Calculated properties

Crystal	Space group	Case	Method	Remark	Result
Pb(OH)Cl	C2/m	N on O's site, in the growth that favours it most	r2SCAN+rVV10 with HSE06 band edges	-	charge-state +3 formation energy (EF at the VB maximum) 1.53 eV; charge-state +2 formation energy (EF at the VB maximum) 1.45 eV; charge-state +1 formation energy (EF at the VB maximum) 2.38 eV; charge-state 0 formation energy (EF at the VB maximum) 3.49 eV; charge-state -1 formation energy (EF at the VB maximum) 4.62 eV
stannite CZTS	-	H interstitial defect (H_{i}), in the growth regime where the defect forms most readily	r2SCAN with HSE06 band edges	further charges may be stable	charge-state +1 formation energy (EF at the VB maximum) 0.94 eV; charge-state -1 formation energy (EF at the VB maximum) 3.06 eV